Formula & Symmetry & Method & Remark & Result \\
\hline
MgZrRuPt & F$\bar{4}$3m & r2SCAN & - & unit-cell volume (Z = 4) 263.4 Å³ \\
Mo & Im-3m & EAM (force field) & - & unit-cell volume 31.26 Å³; number of atoms in the cell 2 \\
Ti2MnCo3 & P63/mmc & r2SCAN & - & unit-cell volume (12 atoms) 153.2 Å³ \\
NiPtSb2 & P-3m1 & r²SCAN-L & - & unit-cell volume 77.15 Å³; number of formula units Z 1 \\
ScNbO4 & C2/m & MACE-MPA-0 (machine-learned potential) & - & unit-cell volume 341.7 Å³; number of formula units Z 4 \\
CuGaF$_{4}$ & Cmmm & PBEsol & - & unit-cell volume (12 atoms) 150.0 Å³ \\
K2MnI5Cl & I4mm & PBEsol & - & unit-cell volume 631.1 Å³; number of atoms in the cell 18 \\
ScMn$_{6}$Sn$_{6}$ & P6/mmm & r2SCAN & - & unit-cell volume 243.5 Å³; number of formula units Z 1 \\
Cu3HfTa3O12 & R3c & r2SCAN & - & unit-cell volume (hexagonal axes) 1321 Å³; number of atoms in the cell 114 \\
Sr$_{2}$BiTaO$_{6}$ & I4/m & PBE & - & unit-cell volume 302.4 Å³; number of atoms in the cell 20 \\
Y$_{2}$SbTe$_{4}$ & R$\bar{3}$m & vdW-DF-cx & - & unit-cell volume (hexagonal axes) 702.7 Å³; number of atoms in the cell 21 \\
Ti$_{2}$CoPtSi$_{2}$ & R3m & SevenNet-0 (machine-learned potential) & doubtful: it relaxed to a cell whose proportions differ from the given one's by over 8% & unit-cell volume (hexagonal axes, Z = 3) 283.1 Å³ \\